## BiGdO4 [P21/c]
DFT-r2SCAN results
hull distance: 0.0 meV atom⁻¹
energy of cohesion: 5.10 eV per atom
ρ_calc: 8.64 g/cm3
ΔH_f (incl. SOC): -2.079 eV per atom